First-principles data

DFT (PBEsol) predicts that Sn2GeSi (P3m1) has a unit cell volume of 110.6 Å³ and a number of formula units Z of 1. r2SCAN meta-GGA gives Mg3HgS4O16 (P-4m2, #115) a unit cell volume (24 atoms) of 264.2 Å³ and a volume per atom of 11.01 Å³. r2SCAN meta-GGA predicts that Ga3Mg4La (P4/mmm, #123) has a unit cell volume (8 atoms) of 180.4 Å³ and a volume per atom of 22.55 Å³. r2SCAN meta-GGA gives high-temperature barium metagermanate a unit cell volume (20 atoms) of 341.3 Å³. r²SCAN+D4 predicts that CuAgLu2Se4 (Pmn21, #31) has a unit cell volume of 370.1 Å³ and a number of formula units Z of 2. r2SCAN meta-GGA predicts that MgGa2TiO6 (Imma) has a unit cell volume (Z = 8) of 848.0 Å³. HSE06 hybrid DFT gives SnAu3 (Pmmn, #59) a unit cell volume of 152.6 Å³ and a number of atoms in the cell of 8. r²SCAN+rVV10 gives EuCsPSe4 (P21/m, #11) a unit cell volume (14 atoms) of 429.4 Å³ and a volume per atom of 30.67 Å³. PET-OMat-S (machine-learned potential) predicts that AuPd2Ba (R-3m, #166) has a unit cell volume (hexagonal axes) of 306.4 Å³ and a number of atoms in the cell of 12. r²SCAN+D4 predicts that S2F14As2 (P1, #1) has a unit cell volume (18 atoms) of 270.9 Å³ and a volume per atom of 15.05 Å³. r2SCAN meta-GGA predicts that OsThSi3 (I4mm, #107) has a unit cell volume (10 atoms) of 179.1 Å³. r2SCAN meta-GGA gives B2 AgLu a unit cell volume of 44.24 Å³, a number of atoms in the cell of 2 and a volume per atom of 22.12 Å³. TPSS predicts that Mg6As2PBr3 (R32, #155) has a unit cell volume (hexagonal axes, 36 atoms) of 930.2 Å³. r2SCAN meta-GGA gives Cu2GaAlS4 (I-4) a unit cell volume of 295.8 Å³, a number of formula units Z of 2 and a volume per atom of 18.49 Å³. rev-vdW-DF2 predicts that AsOF (P21/c, #14) has a unit cell volume of 192.3 Å³, a number of atoms in the cell of 12 and a volume per atom of 16.03 Å³. r2SCAN meta-GGA predicts that Co4SiP (P4/mmm, #123) has a unit cell volume (6 atoms) of 68.76 Å³. DFT (PBEsol) predicts that Sn2BiKO6 (P4mm, #99) has a unit cell volume of 137.1 Å³, a number of formula units Z of 1 and a volume per atom of 13.71 Å³. MACE-MPA-0 (machine-learned potential) predicts that Sc2Ba2Sb2P (I4/mmm, #139) has a unit cell volume of 446.4 Å³ and a number of atoms in the cell of 14. r2SCAN meta-GGA gives Sn2Zn2Cu4SeS3Te4 (Cm, #8) a unit cell volume of 782.9 Å³, a number of atoms in the cell of 32 and a volume per atom of 24.47 Å³. HSE06 hybrid DFT gives AgPtSr2N (P4/mmm, #123) a unit cell volume of 113.5 Å³ and a number of atoms in the cell of 5. vdW-DF3-opt1 predicts that cubic calcium zirconium trioxide has a unit cell volume of 69.12 Å³ and a number of formula units Z of 1. r²SCAN+rVV10 gives RbScMo2O8 (P-3m1) a unit cell volume (12 atoms) of 214.8 Å³. SG4 gives K3Cs3As2 (R-3m, #166) a unit cell volume (hexagonal axes) of 1222 Å³ and a number of formula units Z of 3. DFT-LDA predicts that AlInCu2O4 (P2/m, #10) has a unit cell volume of 91.92 Å³ and a number of atoms in the cell of 8. MACE-MPA-0 (machine-learned potential) gives Ti3SrBa2O9 (Amm2, #38) a unit cell volume (30 atoms) of 392.6 Å³. r2SCAN meta-GGA gives FeY2B6 (Pbam, #55) a unit cell volume of 370.8 Å³ and a number of formula units Z of 4. PET-OMat-S (machine-learned potential) gives thortveitite-type magnesium diarsenate (C2/m, #12) a unit cell volume of 270.9 Å³ and a number of formula units Z of 2. PET-OMat-S (machine-learned potential) predicts that In3NiCa3Ge2 (P-62m, #189) has a unit cell volume (Z = 1) of 207.5 Å³ and a volume per atom of 23.05 Å³. GFN1-xTB (tight binding) gives beta-trisilicon tetranitride (P63/m, #176) a unit cell volume (14 atoms) of 158.6 Å³. r2SCAN meta-GGA predicts that SnGa2Te (I-42d, #122) has a unit cell volume (Z = 4) of 479.2 Å³ and a volume per atom of 29.95 Å³. MACE-MPA-0 (machine-learned potential) gives Ni6Co2FeMn3 (Pmm2, #25) a unit cell volume (Z = 1) of 138.0 Å³. r²SCAN+rVV10 predicts that ZnBiF7 (Pmma, #51) has a unit cell volume of 275.2 Å³, a number of atoms in the cell of 18 and a volume per atom of 15.29 Å³.